First-principles data

As1 Cu1 I1 Lu1 (P3m1)
functional: PET-OMat-S+D3(BJ) (machine-learned potential)
volume of the conventional unit cell: 104.8 Å³
number of atoms in the cell: 4

Ga1 In1 P1 Sb1 (R3m)
functional: revPBE+D3
volume of the conventional unit cell (hexagonal axes): 329.7 Å³
number of formula units Z: 3

N1 Ti6 (R-3)
functional: r2SCAN
volume of the conventional unit cell (hexagonal axes): 322.6 Å³
number of formula units Z: 3
volume per atom: 15.36 Å³

HfTa2Si6 (C222)
functional: r2SCAN
volume of the conventional unit cell: 268.0 Å³
number of atoms in the cell: 18

Ge1 Pt1 W1 (P-62m)
functional: rSCAN
volume of the conventional unit cell: 138.1 Å³
number of atoms in the cell: 9

F6 Fr2 Ni1 Pd1 (P4/mmm)
functional: r²SCAN+U
volume of the conventional unit cell (10 atoms): 162.3 Å³

C28H40O2 (P-1)
functional: r²SCAN+rVV10
volume of the conventional unit cell: 580.3 Å³
number of formula units Z: 1

Ge3 O4 Se2 (C2)
functional: PBE
volume of the conventional unit cell (18 atoms): 368.3 Å³
volume per atom: 20.46 Å³